DFT results

## Sc3Pd2Ag3 (space group P-62m)
r2SCAN meta-GGA results
intraband plasma frequency: 3.62 eV
Fermi-surface rms average of vF: 3.43 ×10⁵ m/s
resistivity–mean free path product (ρλ): 15.0 ×10⁻¹⁶ Ω m²
ħω_p,min: 3.47 eV
highest plasma frequency ωp in any direction: 3.89 eV
figure of merit ρλ along the optimal transport axis: 14.4 ×10⁻¹⁶ Ω m²

## Ta2FeRu5B2 (space group P4/mbm)
r2SCAN meta-GGA results
intraband plasma frequency: 2.96 eV
Fermi-surface rms average of vF: 3.62 ×10⁵ m/s
resistivity–mean free path product (ρλ): 21.6 ×10⁻¹⁶ Ω m²
ħω_p,min: 1.82 eV
highest plasma frequency ωp in any direction: 4.43 eV
figure of merit ρλ along the optimal transport axis: 10.6 ×10⁻¹⁶ Ω m²

## Sc8CSe3S3 (space group R-3m)
r2SCAN meta-GGA results
intraband plasma frequency: 2.53 eV
Fermi-surface rms average of vF: 2.94 ×10⁵ m/s
resistivity–mean free path product (ρλ): 24.7 ×10⁻¹⁶ Ω m²
ħω_p,min: 1.88 eV
highest plasma frequency ωp in any direction: 2.79 eV
figure of merit ρλ along the optimal transport axis: 20.3 ×10⁻¹⁶ Ω m²

## CrTb8Te13Cl (space group Cmc2_1)
r²SCAN+rVV10 results
intraband plasma frequency: 0.35 eV
Fermi-surface rms average of vF: 2.01 ×10⁵ m/s
resistivity–mean free path product (ρλ): 960 ×10⁻¹⁶ Ω m²
ħω_p,min: 0.31 eV
highest plasma frequency ωp in any direction: 0.42 eV
figure of merit ρλ along the optimal transport axis: 802 ×10⁻¹⁶ Ω m²